Task: estimate the DFT (r2SCAN) result for B1 Ge3 Nb5 (P63/mcm, No. 193).
Answer: magnetic moment 0.00 μB/formula unit